DFT results

Compound  Space group  Case  Functional  Remark  Highest zone-center phonon frequency [cm-1]
Ga4P2AsSb  Amm2  -  r2SCAN  without LO-TO splitting  348
HfVNbN3  I4mm  -  MACE-MPA-0 (machine-learned potential)  not the ground state; without LO-TO splitting  620
hafnium germanate  Cmmm  -  PBEsol  without LO-TO splitting  800
defect chalcopyrite HgIn2Te4  I-4  -  PBEsol  without LO-TO splitting  173
Cd2PbS3  I-4m2  -  PET-MAD-S 1.6 (machine-learned potential)  without LO-TO splitting  275
beta-yttrium disilicate  -  -  PET-OMAD-S (machine-learned potential)  without LO-TO splitting  1053
C15 LaNi2  Fd-3m  -  PBEsol  without LO-TO splitting  232
LaNbSe4  C2/c  -  SevenNet-0 (machine-learned potential)  without LO-TO splitting  262
Zr2Ag  I4/mmm  +0.75% biaxial strain in the (001) plane  PET-OMat-S (machine-learned potential)  without LO-TO splitting  195
ScInGa2O6  Cm  -  MACE-MPA-0 (machine-learned potential)  without LO-TO splitting  680
LiPdGa2  Fm-3m  on the lattice of LiPdAl2  PET-OMAD-S (machine-learned potential)  without LO-TO splitting  360
TiAgAl2  P-6m2  -  PBEsol  without LO-TO splitting  330
TiGe  P63/mmc  -  PBEsol  without LO-TO splitting  331
alpha-diplatinum silicide  -  +2.25% shear strain between [100] and [001]  SevenNet-l3i5 (machine-learned potential)  doubtful: this method may have relaxed the cell to another structure than the given one; without LO-TO splitting  295
NbMo3N4  P-6m2  -  PBEsol  without LO-TO splitting  626
Hf2CO  R-3m  -  MACE-MPA-0 (machine-learned potential)  without LO-TO splitting  454